DFT results

## V3FeZn2O11 (P-1)
r2SCAN+U results
maximum local magnetic moment: 3.87 μB
volume magnetization μ0M: 0.00 T
energy of the lowest non-ferromagnetic order relative to the ferromagnetic state: -11 meV per magnetic atom

## Ta3KS6 (P-62m)
DFT (r2SCAN) results
maximum local magnetic moment: 0.05 μB
volume magnetization μ0M: 0.02 T
absolute spin polarisation at the Fermi level: 11 %

## CoVSi (Pnma)
DFT (r2SCAN) results
maximum local magnetic moment: 1.05 μB
volume magnetization μ0M: 0.00 T
energy of the lowest non-ferromagnetic order relative to the ferromagnetic state: -29 meV per magnetic atom

## Ge2RuO6 (P-31m)
DFT (r2SCAN) results
remark: the magnetic order is undecided
maximum local magnetic moment: 1.12 μB
volume magnetization μ0M: 0.00 T

## CuAuO4Se (P2_1/c)
r2SCAN+rVV10 results
maximum local magnetic moment: 0.58 μB
volume magnetization μ0M: 0.00 T
energy of the lowest non-ferromagnetic order relative to the ferromagnetic state: -58 meV per magnetic atom

## Pt7IrTi8Ge8 (Imm2)
DFT (r2SCAN) results
remark: the magnetic order is undecided
maximum local magnetic moment: 0.14 μB
volume magnetization μ0M: 0.02 T
absolute spin polarisation at the Fermi level: 6 %

## TiCrF8 (P-1)
r2SCAN+U+rVV10 results
remark: the magnetic order is undecided
maximum local magnetic moment: 1.55 μB
volume magnetization μ0M: 0.18 T
energy of the lowest non-ferromagnetic order relative to the ferromagnetic state: 0.0 meV per magnetic atom

## Ni2Au (P6/mmm)
DFT (r2SCAN) results
remark: the magnetic order is undecided
maximum local magnetic moment: 0.75 μB
volume magnetization μ0M: 0.00 T
absolute spin polarisation at the Fermi level: 0.00 %
energy of the lowest non-ferromagnetic order relative to the ferromagnetic state: -1 meV per magnetic atom

## V3Ti3Cr2Li4O16 (Cm)
r2SCAN+U results
remark: the magnetic order is undecided
maximum local magnetic moment: 2.50 μB
volume magnetization μ0M: 0.04 T
energy of the lowest non-ferromagnetic order relative to the ferromagnetic state: -3 meV per magnetic atom

## WCuBa2O6 (I4/mmm)
r2SCAN+U results
maximum local magnetic moment: 0.73 μB
volume magnetization μ0M: 0.00 T
energy of the lowest non-ferromagnetic order relative to the ferromagnetic state: -21 meV per magnetic atom

## Co2La2S5 (P-4m2)
r2SCAN+rVV10 results
maximum local magnetic moment: 2.27 μB
volume magnetization μ0M: 0.00 T
energy of the lowest non-ferromagnetic order relative to the ferromagnetic state: -113 meV per magnetic atom

## Li3MgS8 (R-3)
DFT (r2SCAN) results
maximum local magnetic moment: 0.23 μB
volume magnetization μ0M: 0.00 T
absolute spin polarisation at the Fermi level: 0.00 %
energy of the lowest non-ferromagnetic order relative to the ferromagnetic state: -17 meV per magnetic atom

## NiCu4Ge (P4/nmm)
DFT (r2SCAN) results
remark: the magnetic order is undecided
maximum local magnetic moment: 0.27 μB
volume magnetization μ0M: 0.00 T
absolute spin polarisation at the Fermi level: 0.00 %
energy of the lowest non-ferromagnetic order relative to the ferromagnetic state: 0.0 meV per magnetic atom

## L21 InMnAu2
DFT (r2SCAN) results
remark: the magnetic order is undecided
maximum local magnetic moment: 4.26 μB
volume magnetization μ0M: 0.69 T
absolute spin polarisation at the Fermi level: 31 %
energy of the lowest non-ferromagnetic order relative to the ferromagnetic state: -1 meV per magnetic atom

## Mn3Zn5 (Cmmm)
DFT (r2SCAN) results
remark: the magnetic order is undecided
maximum local magnetic moment: 3.74 μB
volume magnetization μ0M: 0.38 T
absolute spin polarisation at the Fermi level: 12 %
energy of the lowest non-ferromagnetic order relative to the ferromagnetic state: -1 meV per magnetic atom

## GaPt4Mg (I4/mmm)
DFT (r2SCAN) results
remark: the magnetic order is undecided
maximum local magnetic moment: 0.16 μB
volume magnetization μ0M: 0.05 T
absolute spin polarisation at the Fermi level: 11 %
energy of the lowest non-ferromagnetic order relative to the ferromagnetic state: 3 meV per magnetic atom